According to HSE06 hybrid DFT, Au2In2Mo9Se11 [C2/c] has a conventional cell volume (Z = 4) of 2074 Å³ and a volume per atom of 21.60 Å³.

According to rev-vdW-DF2, MgGeO2 [P4mm] has a conventional cell volume (Z = 3) of 172.9 Å³.

According to r2SCAN meta-GGA, triclinic Zn-Ga-Al compound ZnGa3Al [P-1] has a conventional cell volume of 171.7 Å³ and a number of atoms in the cell of 10.

According to SevenNet-0 (machine-learned potential), trigonal lead tin sulfide (Pb2SnS3) [P-3m1] has a conventional cell volume (Z = 1) of 158.3 Å³.

At the r2SCAN+rVV10 level, tetragonal K2PtAt6 [P4/mnc] shows a conventional cell volume of 713.2 Å³ and a number of atoms in the cell of 18.

According to r2SCAN+rVV10, cubic indium bromide (InBr) [Pm-3m] has a conventional cell volume of 60.42 Å³ and a number of formula units Z of 1.

According to r2SCAN meta-GGA, cubic lutetium thorium zirconium carbide (Lu6ThZr20C26) [Fm-3m] has a conventional cell volume of 2932 Å³, a number of atoms in the cell of 212 and a volume per atom of 13.83 Å³.

At the DFT (PBEsol) level, triclinic MgSiTe3 [P-1] shows a conventional cell volume (Z = 2) of 279.8 Å³ and a volume per atom of 27.98 Å³.